Computed values

* As$_{2}$AuBaNi (I-4m2): PBEsol+DMFT electronic specific-heat coefficient γ 10.115 mJ/(mol K²)
* rutile O$_{2}$V (P4$_{2}$/mnm), at p = 4.5 GPa: PBEsol+DMFT electronic specific-heat coefficient γ 18.759 mJ/(mol K²)
* Br$_{12}$La$_{7}$N (R-3): r2SCAN+rVV10 energy above the convex hull 69 meV atom⁻¹, cohesive energy per atom 4.62 eV atom⁻¹, density of states at the Fermi level 0.35 per eV per atom, unrenormalised electronic heat capacity coefficient 16.6 mJ/(mol K²), ρ$_{calc}$ 5.08 g/cm^3
* CuPaPd$_{6}$ (P4/mmm): r2SCAN energy above the convex hull 0.0 meV atom⁻¹, cohesive energy per atom 4.91 eV atom⁻¹, density of states at the Fermi level 0.27 per eV per atom, unrenormalised electronic heat capacity coefficient 5.04 mJ/(mol K²), ρ$_{calc}$ 12.25 g/cm^3, energy of formation including the spin-orbit interaction -0.563 eV atom⁻¹
* CaFe$_{2}$Si$_{2}$ (I4/mmm), +1% uniaxial deformation along [100]: PBEsol+DMFT electronic specific-heat coefficient γ 45.110 mJ/(mol K²)
* In$_{2}$Pt$_{3}$Sc$_{2}$ (C2/m): r2SCAN energy above the convex hull 95 meV atom⁻¹, cohesive energy per atom 5.20 eV atom⁻¹, density of states at the Fermi level 0.48 per eV per atom, unrenormalised electronic heat capacity coefficient 7.91 mJ/(mol K²), ρ$_{calc}$ 10.89 g/cm^3, energy of formation including the spin-orbit interaction -0.899 eV atom⁻¹
* Te$_{78}$S$_{11}$Se$_{6}$As$_{5}$ glass: r2SCAN+rVV10 (remark: a learned potential made the glass) vibrational entropy at 300 K 5.89 k_B per atom, ZPVE 19.5 meV atom⁻¹
* AlTi$_{3}$Zn$_{2}$ (Cmmm): PBEsol+DMFT electronic specific-heat coefficient γ 20.802 mJ/(mol K²)
* PdV$_{5}$ (Cmmm), at p = 4.5 GPa: PBEsol+DMFT electronic specific-heat coefficient γ 14.832 mJ/(mol K²)
* Ni$_{4}$Y$_{3}$Zn$_{4}$ (Immm): r2SCAN energy above the convex hull 46 meV atom⁻¹, cohesive energy per atom 3.73 eV atom⁻¹, density of states at the Fermi level 0.50 per eV per atom, unrenormalised electronic heat capacity coefficient 13.0 mJ/(mol K²), ρ$_{calc}$ 6.86 g/cm^3
* Ga$_{2}$P$_{4}$Sr$_{3}$ (C2/c): r2SCAN vibrational contribution to the entropy at 50 K 31.5 J/(mol K), vibrational contribution to the entropy at 100 K 99.9 J/(mol K), vibrational contribution to the entropy at 200 K 214.2 J/(mol K), vibrational contribution to the entropy at 298 K 294.3 J/(mol K), vibrational contribution to the entropy at 600 K 444.6 J/(mol K), vibrational contribution to the entropy at 1000 K 558.0 J/(mol K)
* Ho3Os4Ge13 (Pm-3n): r2SCAN (remark: 4f levels left out) energy above the convex hull 31 meV atom⁻¹, density of states at the Fermi level 0.33 per eV per atom, unrenormalised electronic heat capacity coefficient 15.4 mJ/(mol K²), ρ$_{calc}$ 10.01 g/cm^3, energy of formation including the spin-orbit interaction -0.329 eV atom⁻¹
* CuLaSn (F-43m): PBEsol lowest ω$_{opt}$(Γ) (< 0 if imaginary) 136.0 cm^-1, coefficient of linear expansion at room temperature averaged over the three principal axes 12.32 10⁻⁶/K, mode-averaged Grüneisen parameter at room temperature 1.645, heat capacity at room temperature under constant pressure 74.37 J/(mol K), entropy at 298.15 K 121.83 J/(mol K)
* inverse perovskite BaH$_{3}$Li: r2SCAN vibrational contribution to the entropy at 50 K 8.5 J/(mol K), vibrational contribution to the entropy at 100 K 23.0 J/(mol K), vibrational contribution to the entropy at 200 K 48.5 J/(mol K), vibrational contribution to the entropy at 298 K 72.5 J/(mol K), vibrational contribution to the entropy at 600 K 134.5 J/(mol K), vibrational contribution to the entropy at 1000 K 191.5 J/(mol K)
* Ni$_{2}$YZn$_{10}$ (Fmmm): r2SCAN energy above the convex hull 43 meV atom⁻¹, cohesive energy per atom 2.42 eV atom⁻¹, density of states at the Fermi level 0.39 per eV per atom, unrenormalised electronic heat capacity coefficient 12.1 mJ/(mol K²), ρ$_{calc}$ 7.61 g/cm^3
* ordered Sr$_{0.5}$Ca$_{0.5}$Rh$_{2}$Sn$_{2}$ (Cmmm): PBEsol+DMFT electronic specific-heat coefficient γ 4.680 mJ/(mol K²)
* BPd$_{2}$Pt (Pmmn): r2SCAN energy above the convex hull 22 meV atom⁻¹, cohesive energy per atom 5.26 eV atom⁻¹, density of states at the Fermi level 0.36 per eV per atom, unrenormalised electronic heat capacity coefficient 3.40 mJ/(mol K²), ρ$_{calc}$ 13.1 g/cm^3, energy of formation including the spin-orbit interaction -0.229 eV atom⁻¹
* In$_{5}$MgSn (P4/mmm): r2SCAN cohesive energy per atom 2.42 eV atom⁻¹, density of states at the Fermi level 0.41 per eV per atom, unrenormalised electronic heat capacity coefficient 6.72 mJ/(mol K²), ρ$_{calc}$ 6.42 g/cm^3, energy of formation including the spin-orbit interaction 0.006 eV atom⁻¹
* CN$_{3}$Ti$_{3}$V (R3m): PBEsol+DMFT electronic specific-heat coefficient γ 9.696 mJ/(mol K²)
* Mn4N3 (I4/mmm): r2SCAN, harmonic harmonic vibrational entropy at 298 K from r2SCAN 142.1 J/(mol K), r2SCAN wavenumber of the highest optical mode at Γ excluding the non-analytical term 622 cm^-1, max. imag. phonon freq. (r2SCAN, listed as negative, 0 if none) 0 cm^-1, minimum optical phonon frequency at q = 0 (r2SCAN, imaginary given as negative) 163 cm^-1, phonon DOS centroid (r2SCAN) 312 cm^-1, E$_{ZPE}$ (r2SCAN) 58.0 meV atom⁻¹
* NiSb2 with Cu on 2 of 8 Ni sites and Bi on 3 of 16 Sb sites: r2SCAN (remark: it fails the test of stability) reaction volume change ΔV/V$_{0}$ (elements → compound) -12.5 %, formation enthalpy -0.0890 eV/atom, signed distance to the convex hull of competing phases (negative if stable) 0.057 eV/atom
* Pb2GeSi7 (Imm2): r2SCAN lowest ω$_{opt}$(Γ) (< 0 if imaginary) 36.26 cm^-1, coefficient of linear expansion at room temperature averaged over the three principal axes 3.413 10⁻⁶/K, mode-averaged Grüneisen parameter at room temperature 0.492, heat capacity at room temperature under constant pressure 215.8 J/(mol K), entropy at 298.15 K 280.9 J/(mol K)
* ordered CdSe$_{0.5}$Te$_{0.5}$ (P3m1): r2SCAN entropy at 298.15 K 91.34 J/(mol K)
* CoRhAsO6 (P-31c): r2SCAN+U vibrational contribution to the entropy at 50 K 5.4 J/(mol K), vibrational contribution to the entropy at 100 K 26.1 J/(mol K), vibrational contribution to the entropy at 200 K 84.6 J/(mol K), vibrational contribution to the entropy at 298 K 141.3 J/(mol K), vibrational contribution to the entropy at 600 K 271.8 J/(mol K), vibrational contribution to the entropy at 1000 K 379.8 J/(mol K)
* Rh$_{4}$SnTi$_{3}$ (Pmma): r2SCAN energy above the convex hull 45 meV atom⁻¹, cohesive energy per atom 5.65 eV atom⁻¹, density of states at the Fermi level 0.67 per eV per atom, unrenormalised electronic heat capacity coefficient 12.72 mJ/(mol K²), ρ$_{calc}$ 9.19 g/cm^3, energy of formation including the spin-orbit interaction -0.759 eV atom⁻¹
* Cu$_{2}$InIrSc$_{4}$ (R-3m): r2SCAN energy above the convex hull 23 meV atom⁻¹, cohesive energy per atom 4.75 eV atom⁻¹, density of states at the Fermi level 0.58 per eV per atom, unrenormalised electronic heat capacity coefficient 10.88 mJ/(mol K²), ρ$_{calc}$ 6.98 g/cm^3, energy of formation including the spin-orbit interaction -0.570 eV atom⁻¹
* Au$_{3}$CoNi$_{2}$O$_{6}$ (C2/m): PBEsol+DMFT (remark: not the ground state) electronic specific-heat coefficient γ 54.05 mJ/(mol K²)
* ordered CdTe$_{0.25}$Se$_{0.75}$ (Pmm2): r2SCAN+rVV10 vibrational contribution to the entropy at 50 K 18.4 J/(mol K), vibrational contribution to the entropy at 100 K 39.8 J/(mol K), vibrational contribution to the entropy at 200 K 69.6 J/(mol K), vibrational contribution to the entropy at 298 K 88.6 J/(mol K), vibrational contribution to the entropy at 600 K 122.8 J/(mol K), vibrational contribution to the entropy at 1000 K 148.2 J/(mol K)
* plumboselite (O$_{5}$Pb$_{3}$Se) (Cmc2$_{1}$): r2SCAN+rVV10 vibrational contribution to the entropy at 50 K 46.8 J/(mol K), vibrational contribution to the entropy at 100 K 108.9 J/(mol K), vibrational contribution to the entropy at 200 K 205.2 J/(mol K), vibrational contribution to the entropy at 298 K 274.5 J/(mol K), vibrational contribution to the entropy at 600 K 415.8 J/(mol K), vibrational contribution to the entropy at 1000 K 526.5 J/(mol K)
* La$_{2}$Zn (I4/mmm): r2SCAN energy above the convex hull 0.0 meV atom⁻¹, cohesive energy per atom 3.35 eV atom⁻¹, density of states at the Fermi level 0.70 per eV per atom, unrenormalised electronic heat capacity coefficient 4.98 mJ/(mol K²), ρ$_{calc}$ 6.26 g/cm^3
* MgB9N (R-3m), element: Mg: r2SCAN, harmonic edge wavenumber ratio ν$_{high}$/ν$_{low}$ for the first gap in the r2SCAN lattice vibration spectrum (1 in the absence of a gap) 1.09, E$_{ZPE}$ (r2SCAN) 128.7 meV atom⁻¹, harmonic vibrational entropy at 298 K from r2SCAN 80 J/(mol K), average vibrational frequency of Mg (r2SCAN) 208 cm^-1, magnesium mean force constant ⟨F⟩ calculated with r2SCAN 76 N/m, RMS displacement of Mg along one axis at 0 K (r2SCAN) 0.0624 angstrom
* Sn2TaNbTe4 (P-6m2): r2SCAN+rVV10 energy above the convex hull 112 meV atom⁻¹, cohesive energy per atom 4.29 eV atom⁻¹, density of states at the Fermi level 0.49 per eV per atom, unrenormalised electronic heat capacity coefficient 9.28 mJ/(mol K²), ρ$_{calc}$ 7.57 g/cm^3, energy of formation including the spin-orbit interaction -0.275 eV atom⁻¹